NH4MnCl3 (P21/c)
functional: r2SCAN+U+rVV10
effective density of states at the valence band edge at 300 K: 2.4e+20 per cm³
energy offset ΔE to the next same-spin valence band: 0.00 eV
energy distance to the opposite-spin VBM: 0.07 eV